DFT results

Os12GeSi11 (space group P3) by r2SCAN → volume of the unit cell 325.7 Å³, number of formula units Z 1
Ni3In (space group Pm-3m) by r2SCAN → volume of the unit cell 50.60 Å³, number of formula units Z 1
tetragonal ScTi2Os3 (space group P4/mmm) by PBEsol → volume of the unit cell (Z = 1) 89.46 Å³
rhombohedral ordered Ta0.5Nb0.5Si (space group R-3m) by PBEsol → volume of the unit cell (hexagonal axes, 12 atoms) 199.0 Å³